Tl3Y3SnS8 (R-3m) was studied in r2SCAN+rVV10, where its nearest-neighbour bond length d(Sn–S) equals 2.60 Å, its nearest-neighbour bond length d(Y–S) equals 2.72 Å and its nearest-neighbour bond length d(Tl–S) equals 3.20 Å.
Ca6Zn2Sn (Immm) was studied in r2SCAN, where its shortest Zn–Zn distance equals 2.46 Å, its nearest-neighbour bond length d(Ca–Zn) equals 3.09 Å and its nearest-neighbour bond length d(Ca–Sn) equals 3.33 Å.
Cu3TiCl2F6 (C2/m) was studied in r2SCAN+U, where its nearest-neighbour bond length d(Ti–F) equals 1.84 Å, its nearest-neighbour bond length d(Cu–F) equals 1.95 Å and its nearest-neighbour bond length d(Cu–Cl) equals 2.15 Å.
Within r2SCAN, YOsH5 (Cmcm) is found to have a nearest-neighbour bond length d(Os–H) of 1.69 Å and a nearest-neighbour bond length d(Y–H) of 2.27 Å.
LaN2 (C2/c) was studied in r2SCAN, where its shortest N–N distance equals 1.29 Å and its nearest-neighbour bond length d(La–N) equals 2.38 Å.
Within r2SCAN, La2NSe (R-3m) is found to have a nearest-neighbour bond length d(La–N) of 2.67 Å and a nearest-neighbour bond length d(La–Se) of 3.06 Å.
La2NiAgC (P4/mmm) was studied in r2SCAN, where its nearest-neighbour bond length d(Ni–C) equals 1.82 Å, its nearest-neighbour bond length d(La–C) equals 2.71 Å and its nearest-neighbour bond length d(La–Ag) equals 3.26 Å.
C5H17N2NaO11P2 (P-1) was studied in r2SCAN+rVV10, where its nearest-neighbour bond length d(Na–O) equals 2.36 Å.
Within r2SCAN, Ag5AuF4 (Cm) is found to have a nearest-neighbour bond length d(Ag–F) of 2.28 Å and a nearest-neighbour bond length d(Au–F) of 2.34 Å.
URuSb (P-62m) was studied in r2SCAN, where its nearest-neighbour bond length d(Ru–Sb) equals 2.77 Å and its nearest-neighbour bond length d(U–Ru) equals 3.00 Å.
Ti2CoNi9 (P4/mmm) was studied in r2SCAN, where its nearest-neighbour bond length d(Co–Ni) equals 2.47 Å, its shortest Ni–Ni distance equals 2.47 Å and its nearest-neighbour bond length d(Ti–Ni) equals 2.51 Å.
YTiO3Br (C2/m) was studied in r2SCAN, where its nearest-neighbour bond length d(Ti–O) equals 1.85 Å, its nearest-neighbour bond length d(Y–O) equals 2.16 Å and its nearest-neighbour bond length d(Y–Br) equals 3.02 Å.
Within r2SCAN, ScNi2In (Pmma) is found to have a shortest Ni–Ni distance of 2.43 Å, a nearest-neighbour bond length d(Sc–Ni) of 2.50 Å and a nearest-neighbour bond length d(Ni–In) of 2.59 Å.
Within r2SCAN, YAuSe2 (P-421m) is found to have a nearest-neighbour bond length d(Au–Se) of 2.70 Å and a nearest-neighbour bond length d(Y–Se) of 2.82 Å.
HfZrV4 (F222) was studied in r2SCAN, where its shortest V–V distance equals 2.54 Å, its nearest-neighbour bond length d(Zr–V) equals 2.90 Å and its nearest-neighbour bond length d(Hf–V) equals 2.91 Å.
Within r2SCAN, Ba6PdAg2Au (P21/c) is found to have a nearest-neighbour bond length d(Ba–Pd) of 3.12 Å, a nearest-neighbour bond length d(Ba–Au) of 3.22 Å and a nearest-neighbour bond length d(Ba–Ag) of 3.45 Å.